| compound | space group | theory | unscreened Drude ħω_p [eV] | minimum unscreened ħω_p over polarizations [eV] | energy of the lowest plasmon mode [eV] | Q$_{LSP}$ (−ε′/ε″) at 633 nm | solar absorptance of an opaque sample [%] | luminous transmittance T$_{lum}$ for a 10 nm thin film [%] |
|---|---|---|---|---|---|---|---|---|
| NbW2 | Fmmm | DFT-r2SCAN | 7.22 | 6.94 | 10.53 | 0.16 | 35 | 20 |